Computed values

IrSb2 (Pnnm) / r²SCAN / volume 23 Å³/atom